Simulation summary

Task: estimate the PBEsol result for CaScCu2Sn2 (P-3m1, no. 164).
Answer: cell volume V 122.8 Å³ and number of atoms in the cell 6

Task: estimate the r2SCAN+U result for CsRbVO3 (Amm2, no. 38).
Answer: cell volume V 438.2 Å³ and number of atoms in the cell 24

Q: What does r2SCAN give for TaNb7Mo4 (I4/mmm)?
A: The cell volume V is 410.6 Å³ and the number of formula units Z is 2.

Q: What does vdW-DF2 give for aragonite-type strontium carbonate?
A: The cell volume V (Z = 4) is 274.4 Å³.

Q: What does PET-OMat-S (machine-learned potential) give for MgZrNi4 (F-43m, no. 216)?
A: The cell volume V (24 atoms) is 320.9 Å³.

Task: estimate the r2SCAN+rVV10 result for GaSnSb (P63/mmc).
Answer: cell volume V (12 atoms) 370.7 Å³

Task: estimate the r2SCAN result for Pd3Nb2O8 (P-1, no. 2).
Answer: cell volume V 173.9 Å³ and number of atoms in the cell 13

Q: What does r2SCAN-L give for YPd2Al (P63/mmc, no. 194)?
A: The cell volume V is 150.8 Å³ and the number of atoms in the cell is 8.

Q: What does SevenNet-l3i5+D3(BJ) (machine-learned potential) give for C16H22Br6F2N2Sn (P-1, no. 2)?
A: The cell volume V (Z = 1) is 587.2 Å³.

Q: What does PBEsol give for NdSn5Sb4 (R-3m, no. 166)?
A: The cell volume V (hexagonal axes) is 884.4 Å³, the number of formula units Z is 3 and the volume per atom is 29.48 Å³.

Task: estimate the r2SCAN+rVV10 result for LaBiZnO4 (C2/c, no. 15).
Answer: cell volume V 888.2 Å³, number of atoms in the cell 56 and volume per atom 15.86 Å³

Q: What does GFN1-xTB (tight binding) give for InGa3P4 (R3m, no. 160)?
A: The cell volume V (hexagonal axes) is 555.6 Å³ and the number of atoms in the cell is 24.

Q: What does PET-OMat-S+D3(BJ) (machine-learned potential) give for Zn6SeS5 (P-62m)?
A: The cell volume V (12 atoms) is 198.5 Å³.

Q: What does MACE-MPA-0 (machine-learned potential) give for Cd3Mg3Se5Te (P3m1)?
A: The cell volume V (12 atoms) is 358.9 Å³.

Task: estimate the r2SCANh result for BaTa2O6 (P-31m).
Answer: cell volume V (Z = 1) 140.3 Å³

Task: estimate the TPSS result for Zn4TeSe3 (P-43m).
Answer: cell volume V 198.0 Å³ and number of atoms in the cell 8

Q: What does r2SCAN+rVV10 give for Rb2TcI6 (Fm-3m, no. 225)?
A: The cell volume V (36 atoms) is 1425 Å³.

Task: estimate the MACE-MPA-0 (machine-learned potential) result for LiCdInTe3 (P1).
Answer: cell volume V (Z = 1) 206.9 Å³

Task: estimate the r2SCAN-L result for HfPdCu4 (F-43m).
Answer: cell volume V 324.7 Å³ and number of atoms in the cell 24

Task: estimate the LDA result for Cd6S3SeTe2 (P3m1, no. 156).
Answer: cell volume V 328.5 Å³, number of formula units Z 1 and volume per atom 27.38 Å³

Task: estimate the r2SCAN result for Ca3Al2O6 (R3c).
Answer: cell volume V (hexagonal axes, Z = 18) 2671 Å³

Q: What does LDA give for ZnCdC2O6 (R-3, no. 148)?
A: The cell volume V (hexagonal axes) is 301.1 Å³, the number of atoms in the cell is 30 and the volume per atom is 10.04 Å³.

Q: What does PBE+D3 give for SrSbP (P4/nmm, no. 129)?
A: The cell volume V (Z = 2) is 174.7 Å³.

Q: What does r2SCAN give for CaPtPb2O6 (Cmmm, no. 65)?
A: The cell volume V (Z = 2) is 282.1 Å³.